- ZrTiPd (#107): r2SCAN volume of the unit cell 108.1 Å³, number of atoms in the cell 6
- LaAlSe₂ (#31): PET-OMat-S (machine-learned potential) conventional cell volume (Z = 2) 196.8 Å³, volume per atom 24.60 Å³